Computed values

r2SCAN-L gives SrZn$_3$Ga (#107) (remark: doubtful: it includes the strain energy of another functional's geometry) a ΔE$_f$ of -0.32 eV atom⁻¹. DFT (r2SCAN) gives the Y$_3$Ni$_6$Al$_2$(100) surface (#229) (spin-restricted) a specific surface energy of 1.66 J m-2. r2SCAN with HSE06 band edges predicts that O vacancy in Sr2NdTaO6 (P21/c) (site 4e at 0.18 0.04 0.27, in the growth that favours it most) (remark: further charges may be stable) has a formation energy with the Fermi level at midgap of -0.87 eV. DFT (r2SCAN) gives the anti-ThCr2Si2-type Gd$_2$BiO$_2$(001) surface a r2SCAN E$_{ads}$(H$_2$, molecular) of -0.16 eV. DFT (r2SCAN) predicts that ScMnRhPd (F-43m) has a Sc local moment of -0.05 μ_B, a Mn local moment of 4.14 μ_B, a Rh local moment of 0.36 μ_B and a Pd local moment of 0.17 μ_B. DFT (r2SCAN) predicts that Rb$_2$RhBr$_2$F$_4$ (#139) has a theoretical minimum direct band gap of 0.39 eV. r2SCAN, from the Fermi surface predicts that ScTe (#194) has a mean plasma energy ħω_p of 2.30 eV. r2SCAN with HSE06 band edges predicts that Al on the Ge site in ordered BeGeAs$_{1.5}$P$_{0.5}$ (#5) (under the most favorable growth conditions for the defect) has an E$_f$(q = 0, E$_F$ = E$_{VBM}$) of 0.67 eV and an E$_f$(q = -1, E$_F$ = E$_{VBM}$) of 0.71 eV. r2SCAN+rVV10 gives ordered Ba$_{0.75}$Sr$_{0.25}$Ag$_2$SiS$_4$ (#22) a crystallographic density D$_x$ of 4.61 g/cm3, an energy above the convex hull of competing phases of 0 meV/atom and a crystal binding energy relative to isolated atoms of 4.25 eV atom⁻¹. DFT-PBEsol gives Cr$_3$W$_6$Ta$_2$ (#12) an incompressibility of 280 GPa. r2SCAN+rVV10 predicts that P-4m2 AlGaAs2(100) [zincblende (110)] on I-42d CdSiAs2(110) (remark: not checked against measurements) has a VBM of the film relative to the substrate of -0.05 eV and a CBM of the film relative to the substrate of 0.20 eV. DFT (r2SCAN) predicts that RuZn3 (I4/mmm) (remark: without LO-TO splitting) has an ω$_{max}$(Γ) of 235 cm⁻¹. DFT (r2SCAN) gives Zr$_2$TiNiPd$_3$As$_4$ (#6) an average Bader charge of Zr of 1.66 e, an average Bader charge of Ti of 1.49 e, an average Bader charge of Ni of -0.10 e, an average Bader charge of Pd of -0.49 e and an average Bader charge of As of -0.81 e. hybrid DFT (HSE06) gives ordered ZnSnAs$_{1.5}$P$_{0.5}$ (#5) a theoretical minimum direct band gap of 0.97 eV. HSE06@PBE gives the (100) surface of InAlPAs (Pmn21) (4.1 Å film) a theoretical smallest direct gap of 2.574 eV. r2SCAN+rVV10 predicts that Cs2BeHfS4 (Fddd) has an energy above the ground-state hull of 85 meV/atom, a crystal binding energy relative to isolated atoms of 4.62 eV atom⁻¹, a crystallographic density D$_x$ of 3.94 g/cm3 and a spin-orbit-corrected formation energy per atom of -1.562 eV atom⁻¹. r2SCAN+U predicts that Fe$_{17}$O$_{24}$ (#6) has an incompressibility of 169 GPa. DFT (r2SCAN) gives Ba$_2$Pt$_4$ZnGa$_3$ (#115) an ε′(633 nm) of -6.6 and an imaginary part of the dielectric function at 633 nm of 16. r2SCAN+U+rVV10 gives K$_3$Na$_3$VCl$_8$ (#166) an electron effective mass m* of 1.80 m_e. hybrid DFT (HSE06) predicts that PuHBr$_2$ (#160) has a theoretical minimum direct band gap of 3.19 eV. HSE12 gives TiIr$_2$Ga (#225) a theoretical VBM–CBM gap of 0.00 eV. r2SCAN+rVV10 gives the Ti-terminated tetragonal perovskite-type PbTiO$_3$(100)/Pt(111) interface (remark: this method failed a lab check: a work of adhesion's change between two substrates) a W$_{sep}$ of 1.26 J m-2, a work of adhesion (lesser of the work of separation and twice the metal surface energy) of 1.26 J m-2 and a θ$_c$ of 114 deg. hybrid DFT (HSE06) gives Li$_6$NBrCl$_2$ (#12) a theoretical minimum direct band gap of 3.66 eV and a theoretical E$_{gap}$ with SO coupling of 3.64 eV. LAK predicts that Cs$_2$SnF$_2$Br$_4$ (#12) has a theoretical smallest direct gap of 3.204 eV.